DFT results

| crystal | space group | theory | DOS(EF) [per eV per atom] |
|---|---|---|---|
| Hf3IrZn2 | P-3m1, no. 164 | DFT-r2SCAN | 0.59 |
| La2Pd3Si3 | Pmmn, no. 59 | DFT-r2SCAN | 0.57 |
| LaAuCd | P-62m, no. 189 | DFT-r2SCAN | 0.81 |
| LiCu5F12 | Cmmm, no. 65 | DFT-r2SCAN | 0.29 |
| InP3 | R-3m, no. 166 | DFT-r2SCAN | 0.10 |
| Au4Zn4Sn | I4/m, no. 87 | DFT-r2SCAN | 0.30 |
| Ca2AuAl | Amm2, no. 38 | DFT-r2SCAN | 0.75 |
| Mg8PtBi2 | C2/m, no. 12 | DFT-r2SCAN | 0.27 |